Formula & Method & Remark & Result \\
\hline
film of rock-salt KI(100) on monoclinic LaVO4(001) & r2SCAN+rVV10 & - & ideal work of separation (W_sep) 0.503 J m-2; shortest nearest-neighbour distance across the interface 2.62 Å; interface dipole -0.949 eV \\
C2/c LaNbO4(22-1) on P63mc CdS(10-10), fit 2 & r2SCAN+rVV10 & - & ideal work of separation (W_sep) 0.828 J m-2; shortest nearest-neighbour distance across the interface 2.13 Å; interface dipole -0.728 eV \\
film of orthorhombic Ru4Si3(001) on rhombohedral NaHoS2(10-14) & r2SCAN+rVV10 & this method failed a lab check: work of separation & ideal work of separation (W_sep) 1.60 J m-2 \\
ZrO2(100) (polar orthorhombic hafnia type) covered by W(110) & r2SCAN+rVV10 & this method failed a lab check: a work of adhesion's change between two substrates & separation work 2.20 J m-2; interfacial work of adhesion (bounded above by 2γ of the metal) 2.20 J m-2; contact angle 116 deg \\
film of antifluorite Na2Te(110) on orthorhombic CaTiO3(010) & r2SCAN+rVV10 & - & ideal work of separation (W_sep) 0.706 J m-2; shortest nearest-neighbour distance across the interface 2.31 Å; interface dipole -0.0405 eV \\
film of cubic Laves phase PrPt2(111) on trigonal BaMg2Sb2(10-11), fit 2 & r2SCAN+rVV10 & this method failed a lab check: work of separation & ideal work of separation (W_sep) 1.64 J m-2 \\
Pnma TiSi(210) on I4/mmm WSi2(001) & r2SCAN+rVV10 & - & ideal work of separation (W_sep) 2.65 J m-2; shortest nearest-neighbour distance across the interface 2.26 Å; work function of TiSi minus that of WSi2 -0.138 eV \\
film of cubic SrMg(110) on cubic ZnS(110) & r2SCAN+rVV10 & this method failed a lab check: work of separation & ideal work of separation (W_sep) 1.17 J m-2 \\
film of cubic InAs(110) on monoclinic As2Te3(201) & r2SCAN+rVV10 & - & ideal work of separation (W_sep) 0.29 J m-2; shortest nearest-neighbour distance across the interface 3.03 Å; interface dipole 0.34 eV \\
film of orthorhombic Ag2SO4(111) on rock-salt MgO(100) & r2SCAN+rVV10 & - & ideal work of separation (W_sep) 0.713 J m-2; shortest nearest-neighbour distance across the interface 2.13 Å; interface dipole 0.373 eV \\
film of fluorite-type NiSi2(110) on tetragonal CuBSe2(101) & r2SCAN+rVV10 & this method failed a lab check: work of separation & ideal work of separation (W_sep) 1.23 J m-2 \\
Sb(0001) on Ti-ended TiB2(0001) (aluminium diboride structure) & r2SCAN+rVV10 & - & separation work 2.23 J m-2; contact angle 0 deg; interface spacing 2.27 Å \\